monolayer WSe2 on Rh(110) by r2SCAN+rVV10 → W<sub>ad</sub> (unrelaxed) 1.36 J m-2, interlayer distance 2.29 Å, contact work function 4.54 eV
CaPtH2F8 [C2/m] by DFT-HSE06 → calculated smallest direct gap 4.95 eV, calculated E<sub>g</sub>^SOC 4.72 eV, calculated direct gap E<sub>g</sub>,dir with spin-orbit coupling included 4.72 eV
Na<sub>3</sub>Er<sub>4</sub>MgPd<sub>24</sub>O<sub>32</sub> [Imm2] by DFT-r2SCAN → ΔH<sub>f</sub> -1.29 eV atom⁻¹
NaCoZr<sub>2</sub>F<sub>11</sub> [C2/m] by r2SCAN+U → mean net atomic charge of Na from Bader analysis 0.92 e, mean net atomic charge of Co from Bader analysis 1.60 e, mean net atomic charge of Zr from Bader analysis 2.90 e, mean net atomic charge of F from Bader analysis -0.76 e
Cs2SrSnGeSe4 [Cm] by DFT-r2SCAN → ΔE<sub>mix</sub> vs. C2/m Cs<sub>2</sub>SrSn<sub>2</sub>Se<sub>4</sub> and C2/m Cs<sub>2</sub>SrGe<sub>2</sub>Se<sub>4</sub> -3.612 meV/atom
AuZn<sub>5</sub> [P-62m] by DFT-HSE06 → bulk modulus B<sub>0</sub> 95 GPa
Cs<sub>3</sub>NbF<sub>8</sub> [P6<sub>3</sub>mc] by r2SCAN shifted to the HSE06 gap → direct-transition absorption onset at α = 1 × 10⁴ cm⁻¹ 5.35 eV, calculated energy difference ΔE (absorption onset minus band gap) 0.15 eV, direct-transition absorption onset at α = 10 × 10⁴ cm⁻¹ 7.60 eV, α at 589 nm (direct transitions only) 0.00 per μm, limiting efficiency of a 0.5-micrometre-thick solar cell based on the direct absorption spectrum 0.0 %
InNb<sub>3</sub>O<sub>9</sub> [P2<sub>1</sub>] by DFT-r2SCAN → elastic stiffness constant C<sub>11</sub> 213 GPa, elastic stiffness constant C<sub>12</sub> 49.1 GPa, elastic stiffness constant C<sub>13</sub> 58.3 GPa, elastic stiffness constant C<sub>22</sub> 200 GPa, elastic stiffness constant C<sub>23</sub> 24.3 GPa, elastic stiffness constant C<sub>33</sub> 175 GPa
Nb<sub>11</sub>W [Cmmm] by DFT-r2SCAN → density 9.373 g cm⁻³, mean nearest-neighbour distance 2.829 Å, lattice parameter a 4.637 Å, lattice constant b 14.02 Å, unit-cell edge length c 6.572 Å, average distance from the W site to its 8 nearest neighbors 2.822 Å
VWSi<sub>2</sub>C<sub>4</sub> [P3m1], on the lattice of NbWSi2C4 by DFT-r2SCAN → lowest optical-branch frequency at the BZ center (negative for an imaginary mode) 97.42 cm^-1
Zr<sub>3</sub>O [R32] by DFT-r2SCAN → bare plasma frequency ω<sub>pl</sub> 1.71 eV, rms electron group velocity at E<sub>F</sub> 2.39 ×10⁵ m/s, product of electrical resistivity ρ and carrier mean free path λ 42.8 ×10⁻¹⁶ Ω m², lowest free-carrier plasma energy 1.39 eV, largest intraband plasma frequency 2.20 eV, ρ × λ (best axis) 27.5 ×10⁻¹⁶ Ω m²
ZrFe<sub>6</sub>Ga<sub>6</sub> [Immm] by DFT-r2SCAN → maximum ρλ over the transport axes 24.8 ×10⁻¹⁶ Ω m², spin polarization of the current 54 %